Calculated properties

HISS run on tetragonal VPd₂Pt in P4/mmm finished: cell volume V (Z = 1) = 59.32 Å³